intermetallic Ta3V3CrGa (space group R3)
functional: v2-sregTM
calculated energy band gap: 0.00 eV